Task: estimate the GGA-PBEsol result for SrTaP2Br (space group Ima2).
Answer: cell volume V (Z = 4) 485.1 Å³ and volume per atom 24.25 Å³

Task: estimate the GGA-PBE result for NiAl4 (space group R-3m, #166).
Answer: volume of the unit cell (hexagonal axes, 15 atoms) 224.2 Å³

Task: estimate the GGA-PBEsol result for Pb4MgSe2Te3 (space group R3m).
Answer: cell volume (hexagonal axes, Z = 3) 893.0 Å³

Q: What does optPBE-vdW give for Hf2AgPdCu2 (space group I4/mmm, #139)?
A: The unit cell volume is 401.8 Å³ and the number of atoms in the cell is 24.

Task: estimate the r²SCAN result for LaPtIn5 (space group P4/mmm, #123).
Answer: cell volume V (7 atoms) 172.5 Å³ and volume per atom 24.65 Å³

Q: What does HSE06 give for Au2Ge3 (space group P63/mmc, #194)?
A: The unit cell volume is 200.3 Å³ and the number of formula units Z is 2.

Task: estimate the PET-OMat-S (machine-learned potential) result for YNbGe (space group P4/nmm, #129).
Answer: unit cell volume (Z = 2) 128.4 Å³ and volume per atom 21.39 Å³

Task: estimate the r²SCAN result for ZrSnCl6 (space group P-31c, #163).
Answer: unit cell volume 501.3 Å³ and number of formula units Z 2

Q: What does SCAN+rVV10 give for Ta2W3Mo2 (space group R-3m, #166)?
A: The volume of the unit cell (hexagonal axes, Z = 3) is 336.2 Å³ and the volume per atom is 16.01 Å³.

Q: What does r2SCAN+rVV10 give for Fr2BiInI6 (space group Fm-3m, #225)?
A: The unit cell volume (40 atoms) is 1919 Å³.

Task: estimate the r2SCAN+U+rVV10 result for Zn2FeTa2O8 (space group C2/c, #15).
Answer: unit cell volume (Z = 4) 585.0 Å³

Q: What does r²SCAN give for MgScRhPt (space group P4/nmm, #129)?
A: The volume of the unit cell is 128.4 Å³, the number of formula units Z is 2 and the volume per atom is 16.05 Å³.

Task: estimate the SevenNet-l3i5 (machine-learned potential) result for TaNbO5 (space group P2/m).
Answer: conventional cell volume 200.0 Å³ and number of atoms in the cell 14

Task: estimate the r²SCAN result for TaNb2W3 (space group P2/m, #10).
Answer: cell volume V (6 atoms) 100.7 Å³

Task: estimate the LDA result for palladium (space group Fm-3m, #225).
Answer: unit-cell volume 56.21 Å³ and number of atoms in the cell 4

Q: What does HSE06 give for ZrNiAuSi2 (space group I-4m2)?
A: The unit cell volume (Z = 2) is 152.0 Å³ and the volume per atom is 15.20 Å³.

Task: estimate the r²SCAN result for HfMo2 (space group Fd-3m, #227).
Answer: unit-cell volume (24 atoms) 430.6 Å³

Task: estimate the r²SCAN result for Cu3Ag (space group C2/m, #12).
Answer: unit-cell volume 207.0 Å³, number of atoms in the cell 16 and volume per atom 12.94 Å³

Q: What does MACE-MPA-0 (machine-learned potential) give for delafossite silver aluminate (space group R-3m, #166)?
A: The conventional cell volume (hexagonal axes, 12 atoms) is 138.2 Å³.

Q: What does GGA-PBEsol give for In3Ga2P2Sb3 (space group R3m, #160)?
A: The cell volume V (hexagonal axes, 30 atoms) is 855.7 Å³ and the volume per atom is 28.52 Å³.

Task: estimate the r²SCAN result for Hf3Zr2Ge3 (space group Cmcm, #63).
Answer: volume of the conventional unit cell (32 atoms) 617.0 Å³

Task: estimate the GGA-PBEsol result for HfLuB4 (space group Pmmm, #47).
Answer: volume of the conventional unit cell 61.55 Å³ and number of atoms in the cell 6

Task: estimate the GGA-PBEsol result for BaSrPBr (space group R3m).
Answer: cell volume (hexagonal axes) 399.3 Å³ and number of atoms in the cell 12

Q: What does GGA-PBE give for SmCo4Cd2 (space group Fmmm, #69)?
A: The conventional cell volume (56 atoms) is 967.1 Å³.